First-principles data

Q: What does PET-OMat-S (machine-learned potential) give for NiAs-type CuSn?
A: The volume of the conventional unit cell is 77.63 Å³, the number of atoms in the cell is 4 and the volume per atom is 19.41 Å³.

Q: What does r2SCAN+rVV10 give for GeI4 (space group I-43m, #217)?
A: The volume of the conventional unit cell is 493.3 Å³, the number of atoms in the cell is 10 and the volume per atom is 49.33 Å³.

Task: estimate the GGA-PBEsol result for bcc W.
Answer: volume of the conventional unit cell (2 atoms) 31.41 Å³

Q: What does r2SCAN meta-GGA give for MoNi4Pd (space group F-43m)?
A: The volume of the conventional unit cell is 284.2 Å³ and the number of formula units Z is 4.